First-principles data

Ni4PtCo4 in I4/mmm, -1.2% uniaxial strain along [100] | PBEsol+DMFT | Sommerfeld coefficient γ: 209.70 mJ/(mol K²)
VCaS3 in Cmc2_1 | PBEsol+DMFT | Sommerfeld coefficient γ: 19.900 mJ/(mol K²)